Task: estimate the r2SCAN+rVV10 shifted to the HSE06 gap result for Rb2ICl [R-3m].
Answer: absorption threshold for vertical transitions at α = 1 μm⁻¹ 4.93 eV, calculated blueshift of the absorption onset from the bandgap 0.06 eV, absorption threshold for vertical transitions at α = 10 μm⁻¹ 6.03 eV, coefficient of direct absorption for 589 nm light 0.00 per μm and photovoltaic efficiency limit of a 0.5 μm film from direct optical transitions 0.0 %

Q: What does r2SCAN+rVV10 shifted to the HSE06 gap give for C12H24S4 [P2_1]?
A: The absorption threshold for vertical transitions at α = 1 μm⁻¹ is 5.47 eV, the calculated blueshift of the absorption onset from the bandgap is 0.06 eV, the absorption threshold for vertical transitions at α = 10 μm⁻¹ is 6.66 eV, the coefficient of direct absorption for 589 nm light is 0.00 per μm and the photovoltaic efficiency limit of a 0.5 μm film from direct optical transitions is 0.0 %.

Task: estimate the r2SCAN shifted to the HSE06 gap result for LiScO2 [I4_1/amd].
Answer: absorption threshold for vertical transitions at α = 1 μm⁻¹ 6.39 eV, calculated blueshift of the absorption onset from the bandgap 0.64 eV, absorption threshold for vertical transitions at α = 10 μm⁻¹ 6.68 eV, coefficient of direct absorption for 589 nm light 0.00 per μm and photovoltaic efficiency limit of a 0.5 μm film from direct optical transitions 0.0 %

Q: What does r2SCAN+rVV10 shifted to the HSE06 gap give for C13H17N3O [Cc]?
A: The absorption threshold for vertical transitions at α = 1 μm⁻¹ is 5.99 eV, the calculated blueshift of the absorption onset from the bandgap is 0.22 eV, the absorption threshold for vertical transitions at α = 10 μm⁻¹ is 6.10 eV, the coefficient of direct absorption for 589 nm light is 0.00 per μm and the photovoltaic efficiency limit of a 0.5 μm film from direct optical transitions is 0.0 %.